formula  symmetry  case  theory  remark  result
Br1 I2 Nb1 O1  C2/m, no. 12  -1% (010) biaxial strain  rev-vdW-DF2  -  harmonic mean of the directional hole effective masses 1.195 m_e; strain energy per atom 0.867 meV atom⁻¹; average in-plane stress (tensile positive) -0.403 GPa
Al1 Ga7 Se6 Te2  P3m1, no. 156  under uniaxial strain of +1% in the [1-100] direction  GLLB-SC  -  harmonic mean of the directional hole effective masses 0.352 m_e
Pb2Hg2S3Te  Amm2  -  DFT (PBEsol)  doubtful: the gap is so narrow that the bands may be inverted  harmonic mean of the directional hole effective masses 1.124 m_e
Ba2Si3O8  P21  -0.75% biaxial strain in the (001) plane  PBEsol+D3(BJ)  doubtful  harmonic mean of the directional hole effective masses 4.610 m_e
Cl2 F4 Rb2 Zr1  C2/m, no. 12  -  hybrid DFT (HSE06)  doubtful  harmonic mean of the directional hole effective masses 7.160 m_e
Ba1 H1 I1 S1  P6<sub>3</sub>mc, no. 186  -  hybrid DFT (HSE06)  doubtful  harmonic mean of the directional hole effective masses 4.676 m_e
Br5 N2 P1  P1, no. 1  -  r2SCAN+D3(BJ)  doubtful  harmonic mean of the directional hole effective masses 1.836 m_e
Mg2 Se5 Te1 Zn4  P3m1, no. 156  -  MGGAC  -  harmonic mean of the directional hole effective masses 0.401 m_e
Kr  Fm-3m, no. 225  1 GPa  MS0  -  harmonic mean of the directional hole effective masses 1.858 m_e
Cu2 O2 Sr1  I4<sub>1</sub>/amd, no. 141  +1% (001) biaxial strain  DFT (r2SCAN)  -  harmonic mean of the directional hole effective masses 0.805 m_e; strain energy per atom 0.646 meV atom⁻¹; average in-plane stress (tensile positive) 0.912 GPa
Ca1 O3 Zr1  R-3, no. 148  -  MS-PBEl  doubtful  harmonic mean of the directional hole effective masses 2.590 m_e
C5 Fe1 O5  C2/c, no. 15  -  HISS  doubtful  harmonic mean of the directional hole effective masses 6.629 m_e
Cl1 I2 Lu1  P2<sub>1</sub>/m, no. 11  -  HSE06+D3(BJ)  doubtful  harmonic mean of the directional hole effective masses 0.718 m_e
Hf1 Se8 Zr3  R-3m, no. 166  -  rVV10  doubtful: the gap is so narrow that the bands may be inverted  harmonic mean of the directional hole effective masses 0.253 m_e
S1 Se4 Sr6 Te1  C2/m, no. 12  -  DFT (PBEsol)  -  harmonic mean of the directional hole effective masses 0.413 m_e; Hill shear modulus 28.32 GPa; Hill Young's modulus E<sub>H</sub> 70.04 GPa; polycrystalline Poisson's ratio ν (Hill average) 0.236; longitudinal acoustic velocity (polycrystalline average) 4.231 km/s
S1 Se3 Sr4  Pmmm, no. 47  -  DFT (r2SCAN)  -  harmonic mean of the directional hole effective masses 0.494 m_e; Γ-point frequency of the computational cell's topmost phonon branch 208.8 cm-1
Al1 Sn1 Te3  P-31m, no. 162  -  DFT-LDA  -  harmonic mean of the directional hole effective masses 0.451 m_e; Hill shear modulus 9.50 GPa; Hill Young's modulus E<sub>H</sub> 25.60 GPa; c<sub>11</sub> 87.57 GPa; c<sub>12</sub> 29.15 GPa
C<sub>17</sub>H<sub>15</sub>AsO<sub>4</sub>  P1, no. 1  -  r2SCAN+D3(BJ)  -  harmonic mean of the directional hole effective masses 2.837 m_e
F8 Ge2 Zr1  C2/m, no. 12  under uniaxial strain of -0.5% in the [010] direction  r2SCAN+rVV10  doubtful  harmonic mean of the directional hole effective masses 1.598 m_e
Ga2 Hf1 Mg1 O6  R3, no. 146  -  r2SCAN+D3(BJ)-ATM  doubtful  harmonic mean of the directional hole effective masses 2.330 m_e
Ag4 Ge1 S8 Ti1 Zn2  C2, no. 5  -  DFT (PBEsol)  -  harmonic mean of the directional hole effective masses 1.211 m_e
Cs2 Se3 Sn1 Te1 Zn1  Cm, no. 8  -  optB88-vdW  -  harmonic mean of the directional hole effective masses 0.598 m_e
S1 Sb6 Se2 Zn3  Cm, no. 8  -  r2SCAN+D3(BJ)  -  harmonic mean of the directional hole effective masses 0.192 m_e; Γ-point frequency of the computational cell's topmost phonon branch 320.2 cm-1; ΔE<sub>mix</sub> vs. R3m ZnSb<sub>2</sub>Se and R3m ZnSb<sub>2</sub>S -1.256 meV atom⁻¹
Na6 O1 Te2  P-3m1, no. 164  -  r2SCAN+D3(BJ)-ATM  doubtful  harmonic mean of the directional hole effective masses 1.048 m_e